{"formula": "Ge2As2Te5", "sg": "P-3m1", "xc": "r2SCAN+D4", "E_exf [meV/Å^2]": 16.9, "exfoliation energy without dispersion correction [meV/Å^2]": 4.9}
{"formula": "Janus SnSeS", "sg": "P3m1, No. 156", "case": "point defect N_Se, optimal growth conditions for forming the defect", "xc": "r2SCAN+rVV10 with HSE06 band edges", "formation energy in the 0 charge state with the Fermi level at the valence band maximum [eV]": 3.10, "formation energy in the -1 charge state with the Fermi level at the valence band maximum [eV]": 3.97}
{"formula": "BaAg2Al2", "sg": "I4/mmm, No. 139", "xc": "r2SCAN meta-GGA", "G [GPa]": 19.9, "Young's modulus E [GPa]": 52.7, "ν": 0.32, "theoretical density [g cm⁻³]": 5.65, "hydrostatic bulk modulus [GPa]": 49.2, "universal anisotropy": 2.4}
{"formula": "amorphous Hf2Si2O5N2", "case": "S on O's site", "xc": "HSE06 hybrid DFT", "remark": "this method failed its lab check in oxides; a learned potential made the glass", "site-to-site standard deviation of the ε(+2/+1) transition level relative to the valence band maximum [eV]": 0.62, "site-to-site standard deviation of the ε(+1/0) transition level relative to the valence band maximum [eV]": 0.43}
{"formula": "CsCuSc2S4", "sg": "Cmcm, No. 63", "xc": "r2SCAN meta-GGA", "electric field gradient (EFG) Vzz at cesium nuclei [×10²¹ V/m²]": 6.35, "quadrupole asymmetry parameter for cesium": 0.99, "Cs quadrupolar coupling constant CQ (absolute value) [MHz]": 0.526, "frequency of the uppermost Cs NQR line [MHz]": 0.101, "electric field gradient (EFG) Vzz at copper nuclei [×10²¹ V/m²]": -3.19, "quadrupole asymmetry parameter for copper": 0.47}
{"formula": "Co(SO4)2", "sg": "C2/m, No. 12", "xc": "r2SCAN+U+rVV10", "bulk-to-shear modulus ratio": 1.90, "vl [km/s]": 3.55, "transverse speed of sound [km/s]": 1.98, "average acoustic velocity [km/s]": 2.20, "Debye temperature (ΘD) [K]": 285, "κph,min [W/m·K]": 0.79}
{"formula": "potassium hexafluorotantalate (KTaF6)", "sg": "Fm-3m, No. 225", "xc": "DFT (PBEsol)", "remark": "doubtful: two programs disagree under PBEsol", "lowest optical-branch frequency at the BZ center (negative for an imaginary mode) [cm^-1]": 22.02}
{"formula": "SbP5", "sg": "Cm, No. 8", "xc": "M11-L", "near-Fermi-level density of states (DOS, window half-width ≈ 0.2 eV) [states/eV per atom]": 0.029}
{"formula": "Ta5Nb2Mn", "sg": "Pbam, No. 55", "xc": "r2SCAN meta-GGA", "computed fundamental gap including spin–orbit effects [eV]": 0.00}
{"formula": "NbRuCoPt", "sg": "Pmmm, No. 47", "xc": "HSE06 hybrid DFT", "near-Fermi-level density of states (DOS, window half-width ≈ 0.4 eV) [states/eV per atom]": 0.330}
{"formula": "Sc6P2Te3Se", "sg": "C2/m, No. 12", "xc": "r2SCAN meta-GGA", "N(EF) with SOC [per eV per atom]": 0.40}
{"formula": "La3AgAl3Ge2", "sg": "P-62m, No. 189", "xc": "r2SCAN meta-GGA", "wavelength of the dip in reflectivity [nm]": 610, "reflectance at the dip minimum [%]": 55}